Simulation summary

We ran BLYP on calcium peroxide (space group Pna2$_{1}$) and found that its unit cell volume is 160.1 Å³ and its number of formula units Z is 4.